Computed values

1. HgPb₂Sb₂ (#166), (011̄8) surface plane: r2SCAN+rVV10 surface energy σ 0.5 J/m^2
2. Zr₅CuSb₃ (#193), (213̄0) surface plane: DFT-r2SCAN surface energy σ 1.4 J/m^2
3. Cu2BeSiS4 (I-42m), (112) surface: DFT-r2SCAN surface energy σ 0.6 J/m^2
4. Ti₂Cu₃ (#129), (001) surface plane, Cu termination above Ti, Cu, Cu and Ti: DFT-r2SCAN surface energy σ 2.2 J/m^2